Calculations on hexagonal Nb₈CoN₉ (P6̄m2) with r2SCAN meta-GGA (remark: the magnetic order is undecided) yield a magnetic moment per formula unit of 0.00 μB.
With DFT (PBEsol), we obtain for tetragonal Bi₂SmO₄Br (P4/mmm) (remark: other calculations of this phase find no net moment) a magnetic moment per formula unit of 5.00 μB.